Calculated properties

Task: estimate the DFT (r2SCAN) result for interstitial P in Sc3Ge2 (P4/mbm) (remark: in a cell of 20 atoms).
Answer: binding energy of one added P atom 1.88 eV and volume that one added P atom takes up 14.4 Å³